When monoclinic As7 Cu6 Pb1 Pt2 Sr4 (Cm) (pair arrangement: intermediate) is calculated with BEEF-vdW, the density of states within about 0.4 eV of the Fermi energy is 0.369 states/eV per atom.
We ran SG4 on a neutral Ta-on-W antisite (site 4 of 6) in TaNbW14 (Cmmm) (32-atom cell) and found that its density of states within about 0.4 eV of the Fermi energy is 0.401 states/eV per atom.
When hexagonal Au2 Nb1 (P6/mmm) is calculated with r²SCAN, the density of states within about 0.4 eV of the Fermi energy is 0.326 states/eV per atom.
When La3SbAs2 (Immm) is calculated with PBEsol, the density of states within about 0.4 eV of the Fermi energy is 0.204 states/eV per atom.
We ran r²SCAN on Fe at the Ni position (Fe$_{Ni}$) (next to 8 Ni and 4 Pt) in tetragonal Ni2 Pd1 Pt1 (P4mm) (on 1 of 16 sublattice sites) and found that its density of states within about 0.4 eV of the Fermi energy is 0.976 states/eV per atom, its electron spin polarization in an energy window around E$_{F}$ is -55.17 %, its total magnetization of the cell is 19.57 μB and its largest single-site spin moment (m$_{max}$) is 3.307 μB.
When Cd2GeSiAs4 (P1) (on the lattice of Hg2GeSiAs4) is calculated with r²SCAN, the density of states within about 0.4 eV of the Fermi energy is 0.177 states/eV per atom.
We ran HSE06 on Au at the Ir position (Au$_{Ir}$) in orthorhombic Ir1 Mg1 Zn1 (Imma) (with 25% gold) and found that its density of states within about 0.4 eV of the Fermi energy is 0.313 states/eV per atom.
We ran HSE06 on Ti10B5CSi4 (Pm) (+0.5% uniaxial strain along [100]) and found that its density of states within about 0.4 eV of the Fermi energy is 0.328 states/eV per atom.
When tetragonal Mg5 Pt20 Sn2 Zn13 (I4) (near configuration) is calculated with HSE06, the density of states within about 0.4 eV of the Fermi energy is 0.184 states/eV per atom.
We ran LAK on orthorhombic Cr1 N1 (Pnma) and found that its density of states within about 0.4 eV of the Fermi energy is 0.603 states/eV per atom.
When rhombohedral Ga1 Mg2 O6 Pt1 (R3) is calculated with HSE06, the density of states within about 0.4 eV of the Fermi energy is 0.298 states/eV per atom, the G$_{Hill}$ is 80.78 GPa, the VRH Young's modulus is 213.2 GPa, the elastic tensor component C$_{11}$ is 313.2 GPa, the elastic tensor component C$_{12}$ is 161.6 GPa and the elastic tensor component C$_{13}$ is 134.2 GPa.
When orthorhombic Al8 Fe1 Mn7 (Cmmm) (pair arrangement: intermediate) is calculated with PBEsol, the density of states within about 0.4 eV of the Fermi energy is 0.858 states/eV per atom, the electron spin polarization in an energy window around E$_{F}$ is -62.96 %, the total magnetization of the cell is 27.15 μB and the largest single-site spin moment (m$_{max}$) is 1.990 μB.
When orthorhombic Cd3 F2 Sn1 (Cmcm) (P = 1 GPa) is calculated with LDA, the density of states within about 0.4 eV of the Fermi energy is 0.209 states/eV per atom.
We ran PBEsol on O at the C position (O$_{C}$) in trigonal C1 Hf1 N1 Ta1 (P3m1) (on 1 of 9 sublattice sites) and found that its density of states within about 0.4 eV of the Fermi energy is 0.253 states/eV per atom.
When trigonal C8 Si5 Sn3 (P3m1) (at the lattice parameters of Ge$_{3}$Si$_{5}$C$_{8}$) is calculated with LDA, the density of states within about 0.4 eV of the Fermi energy is 0.203 states/eV per atom.
When monoclinic Ir2 Mn1 Pr2 (C2/m) is calculated with r²SCAN, the density of states within about 0.4 eV of the Fermi energy is 0.962 states/eV per atom, the electron spin polarization in an energy window around E$_{F}$ is 37.32 % and the largest single-site spin moment (m$_{max}$) is 3.741 μB.